r²SCAN+rVV10 predicts that tetragonal InTaTe4Tl2 (#121) has a conventional cell volume of 561.4 Å³ and a number of atoms in the cell of 16. r2SCAN predicts that tetragonal MoPt4 (#87) has a conventional cell volume of 151.9 Å³, a number of formula units Z of 2 and a volume per atom of 15.19 Å³. PBEsol predicts that trigonal Mg5S4Te2Zn (#156) has a conventional cell volume (Z = 1) of 301.9 Å³. r2SCAN gives rhombohedral V4C3H (#166) a conventional cell volume (hexagonal axes, Z = 3) of 207.1 Å³ and a volume per atom of 8.630 Å³. r²SCAN+D3(BJ) gives rhombohedral Ga2S3Sb2Te3 (#166) a conventional cell volume (hexagonal axes, 30 atoms) of 740.0 Å³. r2SCAN predicts that rhombohedral As2CdMgSeSr2 (#160) has a conventional cell volume (hexagonal axes) of 566.4 Å³ and a number of formula units Z of 3. r2SCAN gives tetragonal AlN5Sc4 (#87) a conventional cell volume of 216.4 Å³ and a number of formula units Z of 2. r2SCAN predicts that rhombohedral As3Co4P9 (#146) has a conventional cell volume (hexagonal axes) of 717.6 Å³, a number of formula units Z of 3 and a volume per atom of 14.95 Å³. PBE gives tetragonal BaHo2O5Zn (#140) a conventional cell volume of 494.3 Å³, a number of formula units Z of 4 and a volume per atom of 13.73 Å³. PBE predicts that orthorhombic SnTi2Zn (#47) has a conventional cell volume (4 atoms) of 70.41 Å³. LDA gives monoclinic AuBr2ClK2Rb2 (#10) a conventional cell volume of 270.4 Å³ and a number of formula units Z of 1. r²SCAN+rVV10 predicts that cubic BrCa2Cl3 (#224) has a conventional cell volume (12 atoms) of 311.4 Å³. r2SCAN gives V12WN3 (P-1) a conventional cell volume of 191.7 Å³ and a number of atoms in the cell of 16. PBEsol+D3(BJ)-ATM predicts that trigonal PtSSe3Ti (#156) has a conventional cell volume (Z = 1) of 114.6 Å³ and a volume per atom of 19.10 Å³. r2SCAN predicts that Mg15Hf48CrN16 (Fmm2) has a conventional cell volume (Z = 4) of 5658 Å³. PBEsol+D3 predicts that Na2CdSTe (P3m1) has a conventional cell volume (5 atoms) of 121.8 Å³. WC gives delafossite CuO2Y (#166) a conventional cell volume (hexagonal axes, Z = 3) of 182.0 Å³. HSE06 predicts that hexagonal AsC2SeSn4 (#187) has a conventional cell volume of 147.8 Å³, a number of atoms in the cell of 8 and a volume per atom of 18.47 Å³. r2SCAN predicts that cubic Cu2ZnZr (#216) has a conventional cell volume of 233.9 Å³ and a number of atoms in the cell of 16. GAM gives TiTa7 (P4/mmm) a conventional cell volume (8 atoms) of 145.7 Å³. r2SCAN gives Ta3Fe8Al (P3m1) a conventional cell volume of 158.3 Å³, a number of atoms in the cell of 12 and a volume per atom of 13.19 Å³. r²SCAN+rVV10 predicts that hexagonal Au6In4K (#174) has a conventional cell volume (Z = 1) of 238.3 Å³. PBE gives rhombohedral GeHf2O8Zr (#160) a conventional cell volume (hexagonal axes, 36 atoms) of 384.8 Å³. r2SCAN predicts that monoclinic Na2Te3Zr (#12) has a conventional cell volume of 722.9 Å³ and a number of atoms in the cell of 24.